DFT results

Task: estimate the DFT (r2SCAN) result for NaNbS₂ [P6₃/mmc, no. 194] (at a temperature of 300 K).
Answer: frequency at which the normalised accumulated lattice thermal conductivity for 100 nm crystallites reaches 50% 119 cm^-1 and frequency at which the normalised accumulated lattice thermal conductivity for 100 nm crystallites reaches 90% 185 cm^-1

Task: estimate the DFT (r2SCAN) result for Ca₂InTaO₆ [P2₁/c, no. 14] (at a temperature of 300 K).
Answer: frequency at which the normalised accumulated lattice thermal conductivity for 100 nm crystallites reaches 50% 79 cm^-1 and frequency at which the normalised accumulated lattice thermal conductivity for 100 nm crystallites reaches 90% 273 cm^-1

Task: estimate the DFT (r2SCAN) result for BaPt(BO₃)₂ [R-3, no. 148] (at a temperature of 600 K).
Answer: frequency at which the normalised accumulated lattice thermal conductivity for 100 nm crystallites reaches 50% 67 cm^-1 and frequency at which the normalised accumulated lattice thermal conductivity for 100 nm crystallites reaches 90% 180 cm^-1

Q: What does DFT (r2SCAN) give for Eu₂SiO₃Cl₂ [I4/m, no. 87] (at a temperature of 300 K)?
A: The frequency at which the normalised accumulated lattice thermal conductivity for 100 nm crystallites reaches 50% is 34 cm^-1 and the frequency at which the normalised accumulated lattice thermal conductivity for 100 nm crystallites reaches 90% is 170 cm^-1.

Q: What does DFT (r2SCAN) give for La₃SbO₃ [C2/m, no. 12] (at a temperature of 600 K)?
A: The frequency at which the normalised accumulated lattice thermal conductivity for 100 nm crystallites reaches 50% is 52 cm^-1 and the frequency at which the normalised accumulated lattice thermal conductivity for 100 nm crystallites reaches 90% is 152 cm^-1.

Task: estimate the DFT (r2SCAN) result for RbAu(IO3)4 [C2] (at 600 K).
Answer: frequency at which the normalised accumulated lattice thermal conductivity for 100 nm crystallites reaches 50% 31 cm^-1 and frequency at which the normalised accumulated lattice thermal conductivity for 100 nm crystallites reaches 90% 237 cm^-1

Task: estimate the r2SCAN+rVV10 result for AgMg₂InTe₄ [I-42m, no. 121] (at a temperature of 300 K).
Answer: frequency at which the normalised accumulated lattice thermal conductivity for 100 nm crystallites reaches 50% 30 cm^-1 and frequency at which the normalised accumulated lattice thermal conductivity for 100 nm crystallites reaches 90% 80 cm^-1

Q: What does DFT (r2SCAN) give for Pa₆NpN₁₂ [R-3, no. 148] (at a temperature of 300 K)?
A: The frequency at which the normalised accumulated lattice thermal conductivity for 100 nm crystallites reaches 50% is 76 cm^-1 and the frequency at which the normalised accumulated lattice thermal conductivity for 100 nm crystallites reaches 90% is 180 cm^-1.

Q: What does r2SCAN+rVV10 give for ordered Ba₀.₈Ca₀.₂Se [R-3m, no. 166] (at a temperature of 600 K)?
A: The frequency at which the normalised accumulated lattice thermal conductivity for 100 nm crystallites reaches 50% is 57 cm^-1 and the frequency at which the normalised accumulated lattice thermal conductivity for 100 nm crystallites reaches 90% is 99 cm^-1.

Q: What does r2SCAN+U give for suzukiite (BaVSi₂O₇) (at a temperature of 600 K)?
A: The frequency at which the normalised accumulated lattice thermal conductivity for 100 nm crystallites reaches 50% is 86 cm^-1 and the frequency at which the normalised accumulated lattice thermal conductivity for 100 nm crystallites reaches 90% is 461 cm^-1.

Q: What does r2SCAN+U give for ScGa₂MoO₆ [C2/c, no. 15] (at a temperature of 600 K)?
A: The frequency at which the normalised accumulated lattice thermal conductivity for 100 nm crystallites reaches 50% is 87 cm^-1 and the frequency at which the normalised accumulated lattice thermal conductivity for 100 nm crystallites reaches 90% is 240 cm^-1.

Q: What does r2SCAN+rVV10 give for BaSrCa₂Sb₂O [I4mm, no. 107] (at a temperature of 600 K)?
A: The frequency at which the normalised accumulated lattice thermal conductivity for 100 nm crystallites reaches 50% is 56 cm^-1 and the frequency at which the normalised accumulated lattice thermal conductivity for 100 nm crystallites reaches 90% is 182 cm^-1.

Task: estimate the DFT (r2SCAN) result for NbNiGa [F-43m, no. 216] (at a temperature of 600 K).
Answer: frequency at which the normalised accumulated lattice thermal conductivity for 100 nm crystallites reaches 50% 138 cm^-1 and frequency at which the normalised accumulated lattice thermal conductivity for 100 nm crystallites reaches 90% 214 cm^-1

Task: estimate the r2SCAN+rVV10 result for Ba₄In₂Se₂S₅ [P4/mbm, no. 127] (at a temperature of 600 K).
Answer: frequency at which the normalised accumulated lattice thermal conductivity for 100 nm crystallites reaches 50% 37 cm^-1 and frequency at which the normalised accumulated lattice thermal conductivity for 100 nm crystallites reaches 90% 96 cm^-1

Task: estimate the DFT (r2SCAN) result for Tm(SeO₃)Cl [Pnma, no. 62] (at a temperature of 600 K).
Answer: frequency at which the normalised accumulated lattice thermal conductivity for 100 nm crystallites reaches 50% 47 cm^-1 and frequency at which the normalised accumulated lattice thermal conductivity for 100 nm crystallites reaches 90% 196 cm^-1

Q: What does DFT (r2SCAN) give for GaTiSbO6 [P42nm] (at 600 K)?
A: The frequency at which the normalised accumulated lattice thermal conductivity for 100 nm crystallites reaches 50% is 106 cm^-1 and the frequency at which the normalised accumulated lattice thermal conductivity for 100 nm crystallites reaches 90% is 288 cm^-1.

Task: estimate the r2SCAN+U result for SrMoSbO₆ [P-31c, no. 163] (at a temperature of 600 K).
Answer: frequency at which the normalised accumulated lattice thermal conductivity for 100 nm crystallites reaches 50% 61 cm^-1 and frequency at which the normalised accumulated lattice thermal conductivity for 100 nm crystallites reaches 90% 253 cm^-1

Task: estimate the DFT (r2SCAN) result for LaSc₃S₆ [P2₁/m, no. 11] (at a temperature of 600 K).
Answer: frequency at which the normalised accumulated lattice thermal conductivity for 100 nm crystallites reaches 50% 71 cm^-1 and frequency at which the normalised accumulated lattice thermal conductivity for 100 nm crystallites reaches 90% 185 cm^-1

Task: estimate the r2SCAN+U result for MgMnO2 [R-3m] (at 300 K).
Answer: frequency at which the normalised accumulated lattice thermal conductivity for 100 nm crystallites reaches 50% 165 cm^-1 and frequency at which the normalised accumulated lattice thermal conductivity for 100 nm crystallites reaches 90% 358 cm^-1